Calculated properties

Mo4ZnGeC2 (space group P-6m2, No. 187) by PBEsol+DMFT → maximum long-time d-shell magnetic moment in the paramagnetic phase 0.066 μ_B, largest instantaneous d-electron local moment 1.749 μ_B, quasi-particle mass in units of the bare band mass 1.099